Calculated properties

Compound & Symmetry & System & Functional & Remark & Result \\
\hline
LiBaB3S6 & Cc & electrons in the conduction band & HSE06 + SOC & - & 900 K Seebeck coefficient when doped to 1e+18 carriers per cubic centimeter -742 μV K⁻¹; 900 K Seebeck coefficient when doped to 1e+19 carriers per cubic centimeter -543 μV K⁻¹; 900 K Seebeck coefficient when doped to 1e+20 carriers per cubic centimeter -345 μV K⁻¹; 900 K Seebeck coefficient when doped to 1e+21 carriers per cubic centimeter -143 μV K⁻¹ \\
intermetallic PrCoAl4 & Pmma & holes & r2SCAN + SOC & The undoped crystal's own electrons and holes change the coefficient by 10 μV/K or more up to 10²¹ per cm³ at 300 K, up to 10²¹ at 600 K and up to 10²¹ at 900 K, and the second set's often at heavier doping and lower temperature too. Those values, of which some even have their sign reversed, hang on the overlap, and on giving electrons and holes the same relaxation time. In the DFT code and without spin-orbit coupling, HSE06 gives these bands no gap & 900 K Seebeck coefficient when doped to 1e+18 carriers per cubic centimeter -6 μV K⁻¹; 900 K Seebeck coefficient when doped to 1e+19 carriers per cubic centimeter -6 μV K⁻¹; 900 K Seebeck coefficient when doped to 1e+20 carriers per cubic centimeter -4 μV K⁻¹; 900 K Seebeck coefficient when doped to 1e+21 carriers per cubic centimeter 17 μV K⁻¹ \\
Sb3AsS6 & Pmc21 & electrons in the conduction band & HSE06 + SOC & - & 900 K Seebeck coefficient when doped to 1e+18 carriers per cubic centimeter -589 μV K⁻¹; 900 K Seebeck coefficient when doped to 1e+19 carriers per cubic centimeter -392 μV K⁻¹; 900 K Seebeck coefficient when doped to 1e+20 carriers per cubic centimeter -204 μV K⁻¹; 900 K Seebeck coefficient when doped to 1e+21 carriers per cubic centimeter -52 μV K⁻¹ \\
SrSb2 & P21/m & electrons & r2SCAN + SOC & The undoped crystal's own electrons and holes change the coefficient by 10 μV/K or more up to 10¹⁹ per cm³ at 300 K, up to 10²⁰ at 600 K and up to 10²⁰ at 900 K, and the second set's often at heavier doping and lower temperature too. Those values hang on the gap, and on giving electrons and holes the same relaxation time. r2SCAN usually makes a gap too narrow. HSE06 gives these bands a gap of 0.07 eV & 900 K Seebeck coefficient when doped to 1e+18 carriers per cubic centimeter -52 μV K⁻¹; 900 K Seebeck coefficient when doped to 1e+19 carriers per cubic centimeter -59 μV K⁻¹; 900 K Seebeck coefficient when doped to 1e+20 carriers per cubic centimeter -121 μV K⁻¹; 900 K Seebeck coefficient when doped to 1e+21 carriers per cubic centimeter -138 μV K⁻¹ \\
Rb2SrP2O7 & C2/c & electrons & r2SCAN + SOC & - & 900 K Seebeck coefficient when doped to 1e+18 carriers per cubic centimeter -544 μV K⁻¹; 900 K Seebeck coefficient when doped to 1e+19 carriers per cubic centimeter -347 μV K⁻¹; 900 K Seebeck coefficient when doped to 1e+20 carriers per cubic centimeter -161 μV K⁻¹ \\
BiSbTe2S & R3m & electrons in the conduction band & r2SCAN + SOC & The undoped crystal's own electrons and holes change the coefficient by 10 μV/K or more up to 10¹⁸ per cm³ at 300 K, up to 10¹⁹ at 600 K and up to 10¹⁹ at 900 K, and the second set's often at heavier doping and lower temperature too. Those values hang on the gap, and on giving electrons and holes the same relaxation time. r2SCAN usually makes a gap too narrow. HSE06 gives these bands a gap of 0.05 eV & 900 K Seebeck coefficient when doped to 1e+19 carriers per cubic centimeter -94 μV K⁻¹; 900 K Seebeck coefficient when doped to 1e+20 carriers per cubic centimeter -128 μV K⁻¹ \\
SrYCuTeS2 & Cmcm & holes & HSE06 + SOC & - & 900 K Seebeck coefficient when doped to 1e+18 carriers per cubic centimeter 620 μV K⁻¹; 900 K Seebeck coefficient when doped to 1e+19 carriers per cubic centimeter 422 μV K⁻¹; 900 K Seebeck coefficient when doped to 1e+20 carriers per cubic centimeter 226 μV K⁻¹; 900 K Seebeck coefficient when doped to 1e+21 carriers per cubic centimeter 61 μV K⁻¹ \\
Ruddlesden-Popper Ba4Zr3S10 & I4/mmm & electrons in the conduction band & HSE06 + SOC & - & 900 K Seebeck coefficient when doped to 1e+18 carriers per cubic centimeter -543 μV K⁻¹; 900 K Seebeck coefficient when doped to 1e+19 carriers per cubic centimeter -349 μV K⁻¹; 900 K Seebeck coefficient when doped to 1e+20 carriers per cubic centimeter -160 μV K⁻¹ \\
Sb8Te9 & R-3m & holes & r2SCAN + SOC & The undoped crystal's own electrons and holes change the coefficient by 10 μV/K or more up to 10¹⁹ per cm³ at 300 K, up to 10²⁰ at 600 K and up to 10²⁰ at 900 K, and the second set's often at heavier doping and lower temperature too. Those values, of which some even have their sign reversed, hang on the overlap, and on giving electrons and holes the same relaxation time. r2SCAN can close a real gap. HSE06 gives these bands no gap & 900 K Seebeck coefficient when doped to 1e+20 carriers per cubic centimeter 61 μV K⁻¹ \\
ZnGaAlTe4 & I-4 & electrons & HSE06 + SOC & - & 900 K Seebeck coefficient when doped to 1e+18 carriers per cubic centimeter -553 μV K⁻¹; 900 K Seebeck coefficient when doped to 1e+19 carriers per cubic centimeter -358 μV K⁻¹; 900 K Seebeck coefficient when doped to 1e+20 carriers per cubic centimeter -191 μV K⁻¹; 900 K Seebeck coefficient when doped to 1e+21 carriers per cubic centimeter -104 μV K⁻¹ \\
La5GaSe8 (lanthanum gallium selenide) & I-4 & electrons in the conduction band & HSE06 + SOC & - & 900 K Seebeck coefficient when doped to 1e+18 carriers per cubic centimeter -634 μV K⁻¹; 900 K Seebeck coefficient when doped to 1e+19 carriers per cubic centimeter -438 μV K⁻¹; 900 K Seebeck coefficient when doped to 1e+20 carriers per cubic centimeter -257 μV K⁻¹; 900 K Seebeck coefficient when doped to 1e+21 carriers per cubic centimeter -143 μV K⁻¹ \\
Ba6Sc2W3O18 (barium scandium tungsten oxide) & R-3m & electrons in the conduction band & HSE06 + SOC & - & 900 K Seebeck coefficient when doped to 1e+18 carriers per cubic centimeter -778 μV K⁻¹; 900 K Seebeck coefficient when doped to 1e+19 carriers per cubic centimeter -579 μV K⁻¹; 900 K Seebeck coefficient when doped to 1e+20 carriers per cubic centimeter -380 μV K⁻¹; 900 K Seebeck coefficient when doped to 1e+21 carriers per cubic centimeter -175 μV K⁻¹ \\
anatase TiO2 & - & electrons in the conduction band & HSE06 + SOC & - & 900 K Seebeck coefficient when doped to 1e+18 carriers per cubic centimeter -622 μV K⁻¹; 900 K Seebeck coefficient when doped to 1e+19 carriers per cubic centimeter -424 μV K⁻¹; 900 K Seebeck coefficient when doped to 1e+20 carriers per cubic centimeter -233 μV K⁻¹; 900 K Seebeck coefficient when doped to 1e+21 carriers per cubic centimeter -83 μV K⁻¹ \\
CsLaS2 (cesium lanthanum sulfide) & R-3m & holes & HSE06 + SOC & - & 900 K Seebeck coefficient when doped to 1e+18 carriers per cubic centimeter 834 μV K⁻¹; 900 K Seebeck coefficient when doped to 1e+19 carriers per cubic centimeter 636 μV K⁻¹; 900 K Seebeck coefficient when doped to 1e+20 carriers per cubic centimeter 438 μV K⁻¹; 900 K Seebeck coefficient when doped to 1e+21 carriers per cubic centimeter 245 μV K⁻¹ \\
SrZrO3 (strontium zirconium oxide) & Imma & holes & r2SCAN + SOC & - & 900 K Seebeck coefficient when doped to 1e+18 carriers per cubic centimeter 881 μV K⁻¹; 900 K Seebeck coefficient when doped to 1e+19 carriers per cubic centimeter 683 μV K⁻¹; 900 K Seebeck coefficient when doped to 1e+20 carriers per cubic centimeter 485 μV K⁻¹; 900 K Seebeck coefficient when doped to 1e+21 carriers per cubic centimeter 289 μV K⁻¹ \\
LiYSiO4 & P21/c & holes & HSE06 + SOC & - & 900 K Seebeck coefficient when doped to 1e+18 carriers per cubic centimeter 807 μV K⁻¹; 900 K Seebeck coefficient when doped to 1e+19 carriers per cubic centimeter 609 μV K⁻¹; 900 K Seebeck coefficient when doped to 1e+20 carriers per cubic centimeter 411 μV K⁻¹; 900 K Seebeck coefficient when doped to 1e+21 carriers per cubic centimeter 223 μV K⁻¹ \\
LaAgSeS & R-3m & electrons & HSE06 + SOC & - & 900 K Seebeck coefficient when doped to 1e+18 carriers per cubic centimeter -602 μV K⁻¹; 900 K Seebeck coefficient when doped to 1e+19 carriers per cubic centimeter -406 μV K⁻¹; 900 K Seebeck coefficient when doped to 1e+20 carriers per cubic centimeter -228 μV K⁻¹; 900 K Seebeck coefficient when doped to 1e+21 carriers per cubic centimeter -111 μV K⁻¹ \\
PrAgPb & P63mc & electrons & r2SCAN + SOC & The undoped crystal's own electrons and holes change the coefficient by 10 μV/K or more up to 10²¹ per cm³ at 300 K, up to 10²¹ at 600 K and up to 10²¹ at 900 K, and the second set's often at heavier doping and lower temperature too. Those values hang on the overlap, and on giving electrons and holes the same relaxation time. r2SCAN can close a real gap. In the DFT code and without spin-orbit coupling, HSE06 gives these bands no gap & 900 K Seebeck coefficient when doped to 1e+18 carriers per cubic centimeter -34 μV K⁻¹; 900 K Seebeck coefficient when doped to 1e+19 carriers per cubic centimeter -34 μV K⁻¹; 900 K Seebeck coefficient when doped to 1e+20 carriers per cubic centimeter -39 μV K⁻¹; 900 K Seebeck coefficient when doped to 1e+21 carriers per cubic centimeter -56 μV K⁻¹ \\
Zr3SiO8 & I-42m & holes & r2SCAN + SOC & - & 900 K Seebeck coefficient when doped to 1e+18 carriers per cubic centimeter 854 μV K⁻¹; 900 K Seebeck coefficient when doped to 1e+19 carriers per cubic centimeter 656 μV K⁻¹; 900 K Seebeck coefficient when doped to 1e+20 carriers per cubic centimeter 458 μV K⁻¹; 900 K Seebeck coefficient when doped to 1e+21 carriers per cubic centimeter 260 μV K⁻¹ \\
α-KYW2O8 & - & holes & HSE06 + SOC & The holes are so heavy that they may hop rather than move in bands, which the calculation assumes & 900 K Seebeck coefficient when doped to 1e+18 carriers per cubic centimeter 839 μV K⁻¹; 900 K Seebeck coefficient when doped to 1e+19 carriers per cubic centimeter 641 μV K⁻¹; 900 K Seebeck coefficient when doped to 1e+20 carriers per cubic centimeter 443 μV K⁻¹; 900 K Seebeck coefficient when doped to 1e+21 carriers per cubic centimeter 246 μV K⁻¹ \\
LaP2 & Cc & electrons & r2SCAN + SOC & The undoped crystal's own electrons and holes change the coefficient by 10 μV/K or more up to 10¹⁸ per cm³ at 900 K, and the second set's often at heavier doping and lower temperature too. Those values hang on the gap, and on giving electrons and holes the same relaxation time. r2SCAN usually makes a gap too narrow. HSE06 gives these bands a gap of 1.02 eV & 900 K Seebeck coefficient when doped to 1e+18 carriers per cubic centimeter -416 μV K⁻¹; 900 K Seebeck coefficient when doped to 1e+19 carriers per cubic centimeter -397 μV K⁻¹; 900 K Seebeck coefficient when doped to 1e+20 carriers per cubic centimeter -220 μV K⁻¹; 900 K Seebeck coefficient when doped to 1e+21 carriers per cubic centimeter -82 μV K⁻¹ \\
Cu2HgSnTe2Se2 & C2 & electrons in the conduction band & HSE06 + SOC & - & 900 K Seebeck coefficient when doped to 1e+18 carriers per cubic centimeter -184 μV K⁻¹; 900 K Seebeck coefficient when doped to 1e+19 carriers per cubic centimeter -218 μV K⁻¹; 900 K Seebeck coefficient when doped to 1e+20 carriers per cubic centimeter -127 μV K⁻¹ \\
double perovskite Ba2ScTaO6 & - & electrons in the conduction band & HSE06 + SOC & - & 900 K Seebeck coefficient when doped to 1e+18 carriers per cubic centimeter -715 μV K⁻¹; 900 K Seebeck coefficient when doped to 1e+19 carriers per cubic centimeter -517 μV K⁻¹; 900 K Seebeck coefficient when doped to 1e+20 carriers per cubic centimeter -323 μV K⁻¹; 900 K Seebeck coefficient when doped to 1e+21 carriers per cubic centimeter -153 μV K⁻¹ \\
Ba2NdBiO6 (barium neodymium bismuth oxide) & C2/m & electrons in the conduction band & HSE & - & 900 K Seebeck coefficient when doped to 1e+18 carriers per cubic centimeter -587 μV K⁻¹; 900 K Seebeck coefficient when doped to 1e+19 carriers per cubic centimeter -392 μV K⁻¹; 900 K Seebeck coefficient when doped to 1e+20 carriers per cubic centimeter -218 μV K⁻¹; 900 K Seebeck coefficient when doped to 1e+21 carriers per cubic centimeter -92 μV K⁻¹ \\
TlPbI3 (thallium lead iodide) & Cmcm & electrons in the conduction band & r2SCAN + SOC & - & 900 K Seebeck coefficient when doped to 1e+18 carriers per cubic centimeter -525 μV K⁻¹; 900 K Seebeck coefficient when doped to 1e+19 carriers per cubic centimeter -330 μV K⁻¹; 900 K Seebeck coefficient when doped to 1e+20 carriers per cubic centimeter -163 μV K⁻¹; 900 K Seebeck coefficient when doped to 1e+21 carriers per cubic centimeter -87 μV K⁻¹ \\
CaIn2S4 & Cccm & holes & r2SCAN + SOC & - & 900 K Seebeck coefficient when doped to 1e+18 carriers per cubic centimeter 737 μV K⁻¹; 900 K Seebeck coefficient when doped to 1e+19 carriers per cubic centimeter 539 μV K⁻¹; 900 K Seebeck coefficient when doped to 1e+20 carriers per cubic centimeter 342 μV K⁻¹; 900 K Seebeck coefficient when doped to 1e+21 carriers per cubic centimeter 159 μV K⁻¹ \\
ZrTeO5 & C2/c & holes & HSE06 + SOC & - & 900 K Seebeck coefficient when doped to 1e+18 carriers per cubic centimeter 752 μV K⁻¹; 900 K Seebeck coefficient when doped to 1e+19 carriers per cubic centimeter 554 μV K⁻¹; 900 K Seebeck coefficient when doped to 1e+20 carriers per cubic centimeter 358 μV K⁻¹; 900 K Seebeck coefficient when doped to 1e+21 carriers per cubic centimeter 179 μV K⁻¹ \\
BaSrCu2Se2F2 & P4mm & electrons in the conduction band & HSE06 + SOC & - & 900 K Seebeck coefficient when doped to 1e+18 carriers per cubic centimeter -540 μV K⁻¹; 900 K Seebeck coefficient when doped to 1e+19 carriers per cubic centimeter -346 μV K⁻¹; 900 K Seebeck coefficient when doped to 1e+20 carriers per cubic centimeter -183 μV K⁻¹ \\
K2TiHF7 & P21/m & holes & r2SCAN + SOC & The holes are so heavy that they may hop rather than move in bands, which the calculation assumes & 900 K Seebeck coefficient when doped to 1e+18 carriers per cubic centimeter 895 μV K⁻¹; 900 K Seebeck coefficient when doped to 1e+19 carriers per cubic centimeter 697 μV K⁻¹; 900 K Seebeck coefficient when doped to 1e+20 carriers per cubic centimeter 498 μV K⁻¹; 900 K Seebeck coefficient when doped to 1e+21 carriers per cubic centimeter 298 μV K⁻¹ \\
P2S7 & P21/c & holes & HSE06 + SOC & - & 900 K Seebeck coefficient when doped to 1e+18 carriers per cubic centimeter 720 μV K⁻¹; 900 K Seebeck coefficient when doped to 1e+19 carriers per cubic centimeter 522 μV K⁻¹; 900 K Seebeck coefficient when doped to 1e+20 carriers per cubic centimeter 324 μV K⁻¹; 900 K Seebeck coefficient when doped to 1e+21 carriers per cubic centimeter 136 μV K⁻¹ \\
NbSiAs & P4/nmm & holes & HSE06 + SOC & - & 900 K Seebeck coefficient when doped to 1e+18 carriers per cubic centimeter -16 μV K⁻¹; 900 K Seebeck coefficient when doped to 1e+19 carriers per cubic centimeter -15 μV K⁻¹; 900 K Seebeck coefficient when doped to 1e+20 carriers per cubic centimeter -13 μV K⁻¹; 900 K Seebeck coefficient when doped to 1e+21 carriers per cubic centimeter 10 μV K⁻¹ \\
Al5Sb3Te3 & Pmm2 & electrons & r2SCAN + SOC & - & 900 K Seebeck coefficient when doped to 1e+18 carriers per cubic centimeter -682 μV K⁻¹; 900 K Seebeck coefficient when doped to 1e+19 carriers per cubic centimeter -494 μV K⁻¹; 900 K Seebeck coefficient when doped to 1e+20 carriers per cubic centimeter -300 μV K⁻¹; 900 K Seebeck coefficient when doped to 1e+21 carriers per cubic centimeter -132 μV K⁻¹ \\